First-principles data

Bi1 Lu1 O4 (P21/c, No. 14) / HSE06 hybrid DFT / unit cell volume (Z = 4) 314.9 Å³
Br1 N1 Ni2 (P3m1, No. 156) / revPBE / unit cell volume (4 atoms) 59.91 Å³
magnesium metasilicate (C2/m, No. 12) / MACE-MPA-0 (machine-learned potential) / cell volume V 188.6 Å³ / number of formula units Z 4 / volume per atom 9.432 Å³
Al1 Ga2 In1 O6 (Cm, No. 8) / DFT (PBE) / unit-cell volume 229.6 Å³ / number of atoms in the cell 20 / volume per atom 11.48 Å³
Au1 La3 Zn2 (P4/mmm, No. 123) / r2SCAN meta-GGA / cell volume 159.4 Å³ / number of formula units Z 1
Al1 Ta5 W4 (P4/mmm, No. 123) / DFT (PBEsol) / volume of the unit cell (10 atoms) 165.1 Å³ / volume per atom 16.51 Å³
B1 Cs1 O3 Rb2 (Pmmn, No. 59) / r2SCAN meta-GGA / unit-cell volume (14 atoms) 285.7 Å³ / volume per atom 20.41 Å³
Cl8 Mg3 Mn1 (R-3m, No. 166) / r²SCAN+U+rVV10 / volume of the unit cell (hexagonal axes) 803.5 Å³ / number of atoms in the cell 36 / volume per atom 22.32 Å³